DFT results

- BaHgSe2 (space group Pmc2_1, #26), F on the Se site, 2b site (0.5, 0.02, 0.28): r2SCAN+rVV10 with HSE06 band edges zero-phonon line energy E_ZPL for capture of a hole by the defect with charge -1 0.85 eV, Franck-Condon shift dFC for capture of a hole by a center of charge -1 0.55 eV, average phonon energy for hole capture in charge state -1 11 meV, lower bound on the Huang–Rhys factor S for hole capture in charge state -1 51.5, ΔEb (classical, nonradiative hole capture, q = -1) 0.04 eV
- KLiSnF6 (space group P-31c, #163): r²SCAN Li NQCC (absolute value) 0.036 MHz, maximum lithium nuclear quadrupole resonance (NQR) frequency 0.018 MHz, principal component of the electric field gradient at the tin site 2.12 ×10²¹ V/m², Sn quadrupolar asymmetry parameter ηQ 0.00, principal component of the electric field gradient at the fluorine site 10.4 ×10²¹ V/m², F quadrupolar asymmetry parameter ηQ 0.15
- 3R-WSe2: r2SCAN+SOC (remark: The undoped crystal's own electrons and holes change the coefficient by 10 μV/K or more up to 10¹⁸ per cm³ at 900 K, and the second set's often at heavier doping and lower temperature too. Those values hang on the gap, and on giving electrons and holes the same relaxation time. r2SCAN usually makes a gap too narrow. HSE06 gives these bands a gap of 1.36 eV) intrinsic thermopower at 600 K with a scattering rate proportional to the density of states -28 μV/K, intrinsic thermopower at 900 K with a scattering rate proportional to the density of states 26 μV/K
- AgAuH2F8 (space group C2/m): r2SCAN+rVV10 me*[001] 1.1 mₑ, me* along b 3.0 mₑ
- Cs2RbSb2Cl9 (space group P-3m1): r2SCAN+rVV10 elastic modulus c11 25.0 GPa, elastic modulus c12 10.2 GPa, elastic modulus c13 10.0 GPa, elastic modulus c33 32.2 GPa, elastic modulus c44 8.2 GPa, elastic modulus c14 0.0 GPa
- LiPt3B (space group P-62m, #189): r²SCAN Pt 5d orbital occupancy per atom 8.9, EF-referenced center of mass of the occupied Pt 5d partial DOS -3.63 eV, B 2p orbital occupancy per atom 2.5, EF-referenced center of mass of the occupied B 2p partial DOS -5.39 eV
- Ni2RhIr (space group I-4m2, #119): r²SCAN N(EF) 1.12 per eV per atom
- YGa2/ZnSe(001): r²SCAN interface energy E_int -0.32 J/m^2
- HfZrIn (space group I4mm, #107): PBEsol+SOC DOS within ~0.2 eV of EF 1.002 states/eV per atom, Fermi-surface average of vF 3.553 10⁵ m/s
- PO2 (space group P21/m): r2SCAN+rVV10 P 3p orbital occupancy per atom 1.4, occupied P 3p band center relative to the valence band maximum -5.68 eV, O 2p orbital occupancy per atom 4.8, occupied O 2p band center relative to the valence band maximum -4.32 eV
- ZnWO4 (space group P2_1/c, #14), electrons as charge carriers: HSE06+SOC absolute Seebeck coefficient S(T = 300 K) at doping level N = 1e+18 cm⁻³ -499 μV/K, absolute Seebeck coefficient S(T = 300 K) at doping level N = 1e+19 cm⁻³ -305 μV/K, absolute Seebeck coefficient S(T = 300 K) at doping level N = 1e+20 cm⁻³ -136 μV/K, absolute Seebeck coefficient S(T = 300 K) at doping level N = 1e+21 cm⁻³ -23 μV/K
- Sc2ON (space group C2/c): r²SCAN G-modulus 147 GPa, tensile modulus 355 GPa, negative ratio of transverse to axial strain 0.21, D_calc 4.46 g cm⁻³, bulk modulus 200 GPa, Ranganathan–Ostoja-Starzewski anisotropy index 0.02
- YCu2Si2 (space group I4/mmm): r²SCAN V/N 15.6 A^3/atom
- Y2Ni2In3 (space group C2/m, #12): r²SCAN (remark: metallic, and in good metals electrons carry most of the heat) B/G 2.46, speed of sound (longitudinal) 4.30 km/s, vt 2.21 km/s, average elastic wave velocity vm 2.47 km/s, Debye temperature 269 K, κL,min 0.65 W m-1 K-1
- Er5Au2Sb (space group I4/mcm, #140): r²SCAN N(EF) 0.75 per eV per atom
- natrotantite (Na2Ta4O11): r²SCAN energy above the hull (EAH) 0.0 meV/atom, E_coh 6.83 eV atom⁻¹, D_calc 7.69 g cm⁻³, formation energy with SOC -2.990 eV atom⁻¹; vs lab value: density 7.706 g/cm³ (natrotantite, calculated from X-ray cell)
- BeCd2ZnTe4 (space group R3m, #160), (0001)-plane biaxial strain: +2%: r²SCAN lowest Γ-point phonon frequency excluding acoustic modes (imaginary reported as negative) 27.27 cm^-1
- ThTe3 (space group P21/m), temperature: 300: Boltzmann equation in the hybrid HSE06+D3 average κL at 300 K (HSE06, BTE) 2.38 W m-1 K-1, phonon thermal conductivity κph in the direction where it is lowest, from the Boltzmann equation with HSE06 at 300 K 0.91 W m-1 K-1, κph anisotropy ratio (max/min, 300 K, HSE06-BTE) 3.50, HSE06-BTE average phonon linewidth normalized by frequency at 300 K 1.20 %, relative weight of the Wigner coherence term in κ_lat at 300 K (BTE with the HSE06 hybrid functional) 2.05 %
- SrPdZnGa2 (space group I-4m2, #119): HISS calculated band gap 0.00 eV
- BaHo2CuO5 (space group Pnma): r2SCAN0 (remark: in its own antiferromagnetic order; 4f moments left out) magnetization M 0.00 μB per atom
- CaCrTeO6 (space group P-31c, #163): HSE calculated band gap 2.78 eV
- Ca7NbSi4O17F (space group Pc, #7), vacant O site, lattice site 2a (0.64 0.27 0.18), growth environment most favourable for its incorporation: r2SCAN with HSE06 band edges (remark: further charges may be stable) formation energy (charge +2, Fermi level at VBM) -5.25 eV, formation energy (charge +1, Fermi level at VBM) -1.91 eV, formation energy (charge 0, Fermi level at VBM) 2.42 eV
- BaSrAg2P2 (space group P-3m1, #164): r2SCAN+rVV10 mean Ba on-site force constant 70 N/m, mean Sr on-site force constant 71 N/m, mean Ag on-site force constant 72 N/m, mean P on-site force constant 93 N/m
- CaIr3B (space group Pm-3m, #221): r²SCAN lowest Γ-point phonon frequency excluding acoustic modes (imaginary reported as negative) 64.23 cm^-1